Calculated properties

With DFT (r2SCAN), we obtain for intermetallic MgAg8Ga2 (No. 12) an incompressibility of 94 GPa. With DFT (r2SCAN), we obtain for Y2Ni4GaSi3 (yttrium nickel gallium silicide) (No. 115) an incompressibility of 144 GPa. Calculations on intermetallic CrRu4Al3 (No. 123) with DFT (r2SCAN) yield an incompressibility of 224 GPa. With DFT (r2SCAN), we obtain for ordered Ta0.5Nb0.5B (No. 38) an incompressibility of 287 GPa. With DFT (r2SCAN), we obtain for Gd8Rh5C12 (C2/m) an incompressibility of 113 GPa. With r2SCAN+U, we obtain for LaMn3Sc4O12 (lanthanum manganese scandium oxide) (No. 204) an incompressibility of 188 GPa. Calculations on C24H28O11S2 (No. 5) with r2SCAN+rVV10 yield an incompressibility of 12 GPa. With DFT (r2SCAN), we obtain for Rb2Sn3O7 (Pnma) an incompressibility of 94 GPa.